Q: What does HSE12s give for MgSc$_{2}$Ru (P4/mmm)?
A: The elastic Debye temperature is 401.3 K.

Task: estimate the DFT-PBEsol result for Zn$_{2}$HfTiN$_{4}$ (P2/m).
Answer: elastic Debye temperature 427.9 K